Computed values

r2SCAN predicts that MgHgSi<sub>2</sub>As<sub>4</sub> [I-4] has a mean atoms-in-molecules (AIM) charge on Mg of 1.60 e, a mean atoms-in-molecules (AIM) charge on Hg of 0.14 e, a mean atoms-in-molecules (AIM) charge on Si of 1.34 e and a mean atoms-in-molecules (AIM) charge on As of -1.11 e. r2SCAN gives La<sub>12</sub>Ni<sub>6</sub>Au [Im-3] an imaginary dielectric function ε<sub>2</sub> (interband only) at 3 eV of 12 and an imaginary dielectric function ε<sub>2</sub> (interband only) at 5 eV of 5.8.